1. ScCu<sub>3</sub>S<sub>4</sub> in Cmmm, #65: PET-OMat-S (machine-learned potential) volume of the unit cell (Z = 2) 254.7 Å³, volume per atom 15.92 Å³
2. InTl<sub>3</sub>La<sub>6</sub> in Pmm2, #25: PBEsol volume of the unit cell (10 atoms) 310.8 Å³
3. HgCdS<sub>2</sub> in Pmm2, #25: PBE conventional cell volume (12 atoms) 318.6 Å³
4. Rb3MoO5 in I4/mcm, tetragonal: r²SCAN+U cell volume V 731.9 Å³, number of formula units Z 4, volume per atom 20.33 Å³
5. CdHo<sub>4</sub> in I4/mmm, #139: vdW-DF-cx cell volume V 273.4 Å³, number of formula units Z 2
6. InB<sub>5</sub>N<sub>4</sub>P<sub>2</sub> in P3m1, #156: LDA unit cell volume (12 atoms) 133.6 Å³
7. SmBiPo in P4/nmm: r²SCAN+rVV10 unit cell volume 190.3 Å³, number of atoms in the cell 6
8. Cr (elemental chromium) in Im-3m, #229: LDA (remark: doubtful) unit cell volume (2 atoms) 21.63 Å³, volume per atom 10.82 Å³